Computed values

MACE-MPA-0 (machine-learned potential) run on BaAgSbSe3 in P21/m finished: conventional cell volume (12 atoms) = 352.4 Å³
TM run on Y₂ZrInN in #123 finished: unit cell volume (5 atoms) = 102.9 Å³
PBE run on CuInSe₂ (copper indium selenide) in #194 finished: unit cell volume (8 atoms) = 220.6 Å³
PBEsol run on SrP in #71 finished: unit-cell volume (Z = 4) = 233.3 Å³, volume per atom = 29.17 Å³
PBEsol run on Pt8Pd2ZnHg in I4/mmm finished: unit-cell volume = 363.1 Å³, number of formula units Z = 2
PBEsol run on InGaPAs in #25 finished: conventional cell volume = 95.82 Å³, number of formula units Z = 1, volume per atom = 23.96 Å³
LDA run on MoRu₂ in #194 finished: volume of the unit cell (Z = 2) = 81.91 Å³
PBE run on GeSn₂N₄ in #6 finished: conventional cell volume (Z = 2) = 214.7 Å³
r2SCAN run on CoTiVS₄ in #2 finished: unit cell volume = 229.9 Å³, number of atoms in the cell = 14
PET-OMat-S+D3(BJ) (machine-learned potential) run on KAg₂PS₄ in #121 finished: unit cell volume = 348.7 Å³, number of atoms in the cell = 16
PBEsol run on Sr₂Ag₂PtO₂Se₂ in #139 finished: conventional cell volume = 332.0 Å³, number of formula units Z = 2, volume per atom = 18.44 Å³
optB88-vdW run on 1T-hafnium(IV) selenide in #164 finished: cell volume (Z = 1) = 76.79 Å³